{"formula": "Bi2AuSm", "sg": "P4/nmm", "xc": "r2SCAN+rVV10", "volume per atom [Å3/atom]": 26}
{"formula": "Li3As11", "sg": "Cm", "xc": "r2SCAN meta-GGA", "volume per atom [Å3/atom]": 25}
{"formula": "PtPdGe2", "sg": "P21/m", "xc": "r2SCAN meta-GGA", "volume per atom [Å3/atom]": 16}
{"formula": "MgCaTe2", "sg": "R-3m", "xc": "DFT (PBEsol)", "volume per atom [Å3/atom]": 28}
{"formula": "Al2Mg2CaN4", "sg": "Cm", "xc": "DFT (PBEsol)", "volume per atom [Å3/atom]": 12}
{"formula": "Be3MgS2Te2", "sg": "Amm2", "xc": "HSE06 hybrid DFT", "volume per atom [Å3/atom]": 20}
{"formula": "PdVTa", "sg": "P4mm", "case": "1/1 superlattice", "xc": "DFT (PBEsol)", "volume per atom [Å3/atom]": 15}
{"formula": "SnMo3Se2Te6", "sg": "P3m1", "xc": "rVV10", "volume per atom [Å3/atom]": 27}